Simulation summary

Stillinger-Weber (force field) run on wurtzite CdTe finished: conventional cell volume (4 atoms) = 135.9 Å³
MS0 run on Li3AcSb2 (lithium actinium antimonide) [No. 164] finished: conventional cell volume = 143.9 Å³, number of formula units Z = 1
r2SCAN+U run on ZnV2O6 [C2221] finished: conventional cell volume = 868.0 Å³, number of atoms in the cell = 36, volume per atom = 24.11 Å³
r2SCAN run on MgLuZn [P-62m] finished: conventional cell volume (9 atoms) = 191.4 Å³